First-principles data

* L12 Pd$_3$Pb, (111) face: r2SCAN ΔE$_{ads}$ of undissociated H$_2$S at the r²SCAN level -0.72 eV